Simulation summary

r²SCAN gives GeO (P212121) a shear modulus of 19 GPa and a Young's modulus of 47 GPa. r²SCAN predicts that Ga5RuSc6 (Cmmm) has a shear modulus of 48.9 GPa, a Young's modulus of 125 GPa, a Poisson ratio of 0.28, a density of 5.49 g/cm³, a hydrostatic bulk modulus of 96.0 GPa and a universal anisotropy index of 2.0. r2SCAN+rVV10 predicts that C6H4AgN3O3 (P-1) has a shear modulus of 14.2 GPa, a Young's modulus of 36.6 GPa, a Poisson ratio of 0.29, a density of 2.79 g/cm³, a hydrostatic bulk modulus of 24.3 GPa and a universal anisotropy index of 5.6. r²SCAN gives Zr3Ag4 (I4/mmm) a shear modulus of 48.0 GPa, a Young's modulus of 127 GPa, a Poisson ratio of 0.32, a density of 8.57 g/cm³, a hydrostatic bulk modulus of 118 GPa and a universal anisotropy index of 1.3. r²SCAN predicts that Mn3B (Cmcm) has a shear modulus of 117 GPa and a Young's modulus of 261 GPa. r²SCAN gives Fe4Pt5Au (P4/mmm) a shear modulus of 66.5 GPa, a Young's modulus of 180 GPa, a Poisson ratio of 0.36, a density of 16.1 g/cm³, a hydrostatic bulk modulus of 210 GPa and a universal anisotropy index of 0.68. r2SCAN+rVV10 gives In4As3S (I-42m) a shear modulus of 12.1 GPa, a Young's modulus of 33.8 GPa, a Poisson ratio of 0.39, a density of 5.19 g/cm³, a hydrostatic bulk modulus of 53.0 GPa and a universal anisotropy index of 0.07. r²SCAN predicts that InBF4 (Pnma) has a shear modulus of 4.7 GPa, a Young's modulus of 13.1 GPa, a Poisson ratio of 0.38, a density of 3.62 g/cm³, a hydrostatic bulk modulus of 18.4 GPa and a universal anisotropy index of 1.5. r²SCAN gives Rh3SmO6 (C2/m) a shear modulus of 69 GPa and a Young's modulus of 180 GPa. r²SCAN predicts that SnAgTb (P63mc) has a shear modulus of 46.1 GPa, a Young's modulus of 116 GPa, a Poisson ratio of 0.26, a density of 8.96 g/cm³, a hydrostatic bulk modulus of 77.6 GPa and a universal anisotropy index of 0.17. r²SCAN gives TeO2 (P-1) a shear modulus of 15.8 GPa, a Young's modulus of 40.0 GPa, a Poisson ratio of 0.26, a density of 5.60 g/cm³, a hydrostatic bulk modulus of 25.2 GPa and a universal anisotropy index of 6.6. Experimentally, TeO2 (amorphous) has a Young's modulus of 50.7 GPa (298 K, ultrasonic). Experimentally, TeO2 (paratellurite, P41212) has a shear modulus of 19 GPa (298 K, isotropic average). Experimentally, TeO2 (tetragonal, P41212) has a Poisson's ratio of 0.303 (293 K, Hill average from single-crystal constants, ultrasonic pulse) and a bulk modulus of 44.45 GPa (293 K, isothermal, Hill average from single-crystal constants, ultrasonic pulse). Experimentally, TeO2 (α (paratellurite), P41212) has a density of 6 g/cm³ (single crystal). r²SCAN predicts that CuEuSb (P63/mmc) has a shear modulus of 37.4 GPa, a Young's modulus of 91.8 GPa, a Poisson ratio of 0.23, a density of 7.57 g/cm³, a hydrostatic bulk modulus of 52.8 GPa and a universal anisotropy index of 0.49. r²SCAN gives RuIn2SbO8 (P2/c) a shear modulus of 77 GPa and a Young's modulus of 204 GPa. r²SCAN predicts that YPtSn (P-62m) has a shear modulus of 59.6 GPa, a Young's modulus of 153 GPa, a Poisson ratio of 0.29, a density of 10.3 g/cm³, a hydrostatic bulk modulus of 119 GPa and a universal anisotropy index of 0.16. r²SCAN gives CoSrN (Cmcm) a shear modulus of 32 GPa and a Young's modulus of 82 GPa. r²SCAN gives In2RuNiLa6 (R-3) a shear modulus of 11.2 GPa, a Young's modulus of 31.1 GPa, a Poisson ratio of 0.39, a density of 6.39 g/cm³, a hydrostatic bulk modulus of 46.2 GPa and a universal anisotropy index of 0.49. r²SCAN predicts that CuGe12Si16P3 (P1) has a shear modulus of 61.8 GPa, a Young's modulus of 149 GPa, a Poisson ratio of 0.21, a density of 3.71 g/cm³, a hydrostatic bulk modulus of 85.8 GPa and a universal anisotropy index of 0.28. r²SCAN gives Rh2TiSc (P4/mmm) a shear modulus of 57.4 GPa, a Young's modulus of 154 GPa, a Poisson ratio of 0.35, a density of 7.89 g/cm³, a hydrostatic bulk modulus of 167 GPa and a universal anisotropy index of 0.25. r2SCAN+rVV10 gives C5H16CdCl2O9P2 (P-1) a shear modulus of 7.5 GPa, a Young's modulus of 19.3 GPa, a Poisson ratio of 0.28, a density of 2.17 g/cm³, a hydrostatic bulk modulus of 13.7 GPa and a universal anisotropy index of 1.1. r²SCAN predicts that Sn12CaCs10 (I-43m) has a shear modulus of 8.3 GPa, a Young's modulus of 21.1 GPa, a Poisson ratio of 0.28, a density of 4.44 g/cm³, a hydrostatic bulk modulus of 15.7 GPa and a universal anisotropy index of 0.45. r2SCAN+U predicts that HfV2O6 (C2/m) has a shear modulus of 41.1 GPa, a Young's modulus of 105 GPa, a Poisson ratio of 0.27, a density of 5.10 g/cm³, a hydrostatic bulk modulus of 50.7 GPa and a universal anisotropy index of 5.4. r²SCAN predicts that MnIn4 (Im-3m) has a shear modulus of 36 GPa and a Young's modulus of 87 GPa. r2SCAN+rVV10 predicts that CdBa2Se3 (Pnma) has a shear modulus of 22 GPa and a Young's modulus of 57 GPa. r²SCAN predicts that ScCuSrSe3 (P21/m) has a shear modulus of 31.3 GPa, a Young's modulus of 78.9 GPa, a Poisson ratio of 0.26, a density of 5.09 g/cm³, a hydrostatic bulk modulus of 53.9 GPa and a universal anisotropy index of 0.53. r²SCAN predicts that Pd2MgBa (R-3m) has a shear modulus of 21.4 GPa, a Young's modulus of 55.2 GPa, a Poisson ratio of 0.29, a density of 6.18 g/cm³, a hydrostatic bulk modulus of 43.3 GPa and a universal anisotropy index of 0.53. r2SCAN+U gives YTi(PO4)2 (C2) a shear modulus of 50.3 GPa, a Young's modulus of 124 GPa, a Poisson ratio of 0.23, a density of 3.76 g/cm³, a hydrostatic bulk modulus of 66.6 GPa and a universal anisotropy index of 1.7. r2SCAN+U predicts that La3Al2CrO9 (P-3m1) has a shear modulus of 134 GPa, a Young's modulus of 331 GPa, a Poisson ratio of 0.24, a density of 6.64 g/cm³, a hydrostatic bulk modulus of 209 GPa and a universal anisotropy index of 0.02. r2SCAN+U gives VNiCa2O6 (P21/m) a shear modulus of 71.9 GPa, a Young's modulus of 189 GPa, a Poisson ratio of 0.31, a density of 4.49 g/cm³, a hydrostatic bulk modulus of 168 GPa and a universal anisotropy index of 0.83. r²SCAN gives ScHfZr2O (P4/mmm) a shear modulus of 68.3 GPa, a Young's modulus of 173 GPa, a Poisson ratio of 0.26, a density of 7.61 g/cm³, a hydrostatic bulk modulus of 122 GPa and a universal anisotropy index of 0.35. r2SCAN+rVV10 gives Sr2LaTe3 (P-3m1) a shear modulus of 25.3 GPa, a Young's modulus of 63.7 GPa, a Poisson ratio of 0.26, a density of 5.42 g/cm³, a hydrostatic bulk modulus of 43.6 GPa and a universal anisotropy index of 1.9. r²SCAN gives CoPd6Zn (P4/mmm) a shear modulus of 48.6 GPa, a Young's modulus of 133 GPa, a Poisson ratio of 0.37, a density of 11 g/cm³, a hydrostatic bulk modulus of 173 GPa and a universal anisotropy index of 1.8. r²SCAN gives Pd9Fe2Nb (P4/mmm) a shear modulus of 80.7 GPa, a Young's modulus of 212 GPa, a Poisson ratio of 0.32, a density of 10.9 g/cm³, a hydrostatic bulk modulus of 192 GPa and a universal anisotropy index of 0.69.